crystal  symmetry  method  result  measured
Heusler Rh2MnGe  Fm-3m  DFT (PBEsol)  phonon-limited resistivity at 300 K along the best direction 23.58 μΩ cm; mean spin polarisation of a current that phonons alone scatter 47 %; size of the mean spin polarisation of a current that phonons alone scatter 47 %; largest spin polarisation along any direction of a current that phonons alone scatter 47 %  -
ScFe2  Fd-3m  DFT (PBEsol)  phonon-limited resistivity at 300 K along the best direction 20.83 μΩ cm; mean spin polarisation of a current that phonons alone scatter -36 %; size of the mean spin polarisation of a current that phonons alone scatter 36 %; largest spin polarisation along any direction of a current that phonons alone scatter 36 %  -
NiAs-type TiAs  -  DFT (PBEsol)  phonon-limited resistivity at 300 K along the best direction 24.83 μΩ cm; ratio of the highest to the lowest resistivity by direction 2.02; phonon-limited resistivity at 77 K by Ziman's formula 4.89 μΩ cm; rise of the phonon-limited resistivity with temperature at 300 K 0.38 % per K; Drude lifetime of the electrons at 300 K 11.1 fs; plasma energy in PBEsol 3.43 eV  -
Ca4 Cd3  I4/mmm  DFT (PBEsol)  phonon-limited resistivity at 300 K along the best direction 14.80 μΩ cm; ratio of the highest to the lowest resistivity by direction 1.03; phonon-limited resistivity at 77 K by Ziman's formula 3.21 μΩ cm; rise of the phonon-limited resistivity with temperature at 300 K 0.34 % per K; Drude lifetime of the electrons at 300 K 12.8 fs; plasma energy in PBEsol 5.06 eV  -
P2 Rb1 Rh2  I4/mmm  r2SCAN meta-GGA  phonon-limited resistivity at 300 K along the best direction 13.86 μΩ cm; ratio of the highest to the lowest resistivity by direction 20.67; phonon-limited resistivity at 77 K by Ziman's formula in r2SCAN 2.43 μΩ cm; rise of the phonon-limited resistivity with temperature at 300 K in r2SCAN 0.391 % per K; Drude lifetime of the electrons at 300 K in r2SCAN 20.4 fs; plasma energy in r2SCAN 3.44 eV  -
Bi1 Sb1 Yb1  Cmcm  DFT (PBEsol)  phonon-limited resistivity at 300 K along the best direction 15.55 μΩ cm; ratio of the highest to the lowest resistivity by direction 3.67; phonon-limited resistivity at 77 K by Ziman's formula 4.89 μΩ cm; rise of the phonon-limited resistivity with temperature at 300 K 0.34 % per K; Drude lifetime of the electrons at 300 K 11.1 fs; plasma energy in PBEsol 4.46 eV  -
Ir1 Mg2 Pt1  Fm3̄m  DFT (PBEsol)  phonon-limited resistivity at 300 K along the best direction 3.11 μΩ cm; ratio of the highest to the lowest resistivity by direction 1.00; phonon-limited resistivity at 77 K by Ziman's formula 0.60 μΩ cm; rise of the phonon-limited resistivity with temperature at 300 K 0.36 % per K; Drude lifetime of the electrons at 300 K 33.3 fs; plasma energy in PBEsol 6.88 eV  -
Pb1 S2 Ta1  P6₃/mmc  DFT (PBEsol)  phonon-limited resistivity at 300 K along the best direction 14.32 μΩ cm; ratio of the highest to the lowest resistivity by direction 2.95; phonon-limited resistivity at 77 K by Ziman's formula 3.43 μΩ cm; rise of the phonon-limited resistivity with temperature at 300 K 0.36 % per K; Drude lifetime of the electrons at 300 K 12.9 fs; plasma energy in PBEsol 4.54 eV  -
La1 Ni1 Zn1  P6̄2m  r2SCAN meta-GGA  phonon-limited resistivity at 300 K along the best direction 51.27 μΩ cm  -
Ca1 La2 Si2 Te2  R3̄m  r2SCAN meta-GGA  phonon-limited resistivity at 300 K along the best direction 37.46 μΩ cm; ratio of the highest to the lowest resistivity by direction 36.82; phonon-limited resistivity at 77 K by Ziman's formula in r2SCAN 6.86 μΩ cm; rise of the phonon-limited resistivity with temperature at 300 K in r2SCAN 0.38 % per K; Drude lifetime of the electrons at 300 K in r2SCAN 7.4 fs; plasma energy in r2SCAN 3.45 eV  -
rock-salt TiN  Fm-3m  r2SCAN meta-GGA  phonon-limited resistivity at 300 K along the best direction 16.49 μΩ cm; ratio of the highest to the lowest resistivity by direction 1.00; phonon-limited resistivity at 77 K by Ziman's formula in r2SCAN 1.19 μΩ cm; rise of the phonon-limited resistivity with temperature at 300 K in r2SCAN 0.435 % per K; Drude lifetime of the electrons at 300 K in r2SCAN 4.8 fs; plasma energy in r2SCAN 7.86 eV  plasma energy 7 eV
Ga1 Li2 Mg1  F4̄3m  DFT (PBEsol)  phonon-limited resistivity at 300 K along the best direction 9.19 μΩ cm; ratio of the highest to the lowest resistivity by direction 1.00; resistivity at 300 K of a square wire 8 nm wide 23.0 μΩ cm; product of density and phonon-limited resistivity at 300 K 24.1 μΩ cm g/cm³  -
Al1 C1 Sc1  Cmcm  DFT (PBEsol)  phonon-limited resistivity at 300 K along the best direction 11.31 μΩ cm; ratio of the highest to the lowest resistivity by direction 2.32; phonon-limited resistivity at 77 K by Ziman's formula 1.00 μΩ cm; rise of the phonon-limited resistivity with temperature at 300 K 0.49 % per K; Drude lifetime of the electrons at 300 K 37.3 fs; plasma energy in PBEsol 2.75 eV  -
CsRh2As2  I4/mmm  DFT (PBEsol)  phonon-limited resistivity at 300 K along the best direction 16.34 μΩ cm; ratio of the highest to the lowest resistivity by direction 5.01; phonon-limited resistivity at 77 K by Ziman's formula 3.72 μΩ cm; rise of the phonon-limited resistivity with temperature at 300 K 0.36 % per K; Drude lifetime of the electrons at 300 K 19.9 fs; plasma energy in PBEsol 3.32 eV  -
Cu2 Na1 Si1  R3̄m  DFT (PBEsol)  phonon-limited resistivity at 300 K along the best direction 7.32 μΩ cm; ratio of the highest to the lowest resistivity by direction 7.25; phonon-limited resistivity at 77 K by Ziman's formula 1.83 μΩ cm; rise of the phonon-limited resistivity with temperature at 300 K 0.36 % per K; Drude lifetime of the electrons at 300 K 13.3 fs; plasma energy in PBEsol 5.99 eV  -
YbCd2  P6/mmm  r2SCAN meta-GGA  phonon-limited resistivity at 300 K along the best direction 17.47 μΩ cm; ratio of the highest to the lowest resistivity by direction 1.48; phonon-limited resistivity at 77 K by Ziman's formula in r2SCAN 5.16 μΩ cm; rise of the phonon-limited resistivity with temperature at 300 K in r2SCAN 0.339 % per K; Drude lifetime of the electrons at 300 K in r2SCAN 11.6 fs; plasma energy in r2SCAN 4.35 eV  -